Calculations on MgZnSeS (P1) with HISS yield a volume of 22.2 Å³ per atom. Calculations on Ni5O8 (P4332) with r2SCAN+U yield a volume of 9.7 Å³ per atom. With r2SCAN, we obtain for monoclinic KCoTiS3 (P21/m, No. 11) a volume of 20.6 Å³ per atom. Calculations on orthorhombic La6Zn5Sn (Cmmm, No. 65) with r2SCAN yield a volume of 27.4 Å³ per atom. With PBEsol, we obtain for Sr2AgGa (P4/mmm) a volume of 28.3 Å³ per atom. Calculations on cubic Ac4Si3 (I-43d, No. 220) with r2SCAN yield a volume of 33.1 Å³ per atom. Calculations on tetragonal CHN (at 2 GPa) with rVV10 yield a volume of 10.7 Å³ per atom. Calculations on monoclinic RbTl2PuF6 (P21/c, No. 14) with r2SCAN yield a volume of 21.6 Å³ per atom.